Calculated properties

baddeleyite-type titanium dioxide (P2_1/c) by PBEsol => electron band mass 1.83 mₑ; vs measured: TiO2 (anatase, I41/amd): electron mass 1 m_e (approximate)
c-boron arsenide, +2% biaxial strain in the (001) plane by LDA (VWN) => electron band mass 0.31 mₑ
PbBi2OS3 (P4/nmm) by r2SCAN+rVV10 => electron band mass 0.30 mₑ
cristobalite-type boron arsenate, at 2.5 GPa by PBEsol => electron band mass 0.65 mₑ
CsAu (Pm-3m), -3.6% uniaxial strain along [001], other dimensions held by PBE (remark: doubtful) => electron band mass 0.22 mₑ
ZnH2O2 (P-3m1) by r2SCAN+D3(BJ) => electron band mass 0.36 mₑ
cubic BaCl2 (Fm-3m), at 4 GPa by LDA => electron band mass 0.79 mₑ
calcium fluoride (Fm-3m), at 2 GPa by PBE+D3(BJ) => electron band mass 0.56 mₑ
wurtzite CdSe (P63mc) by PBE => electron band mass 0.05 mₑ; vs measured: electron mass 0.13 m_e (wurtzite, 300 K)
ordered Cs0.25Li0.75F (Pm-3m) by optB88-vdW => electron band mass 0.62 mₑ
B2BaO6Pb (R-3) by r²SCAN => electron band mass 0.96 mₑ
indium selenide bromide (R3m) by r²SCAN => electron band mass 0.58 mₑ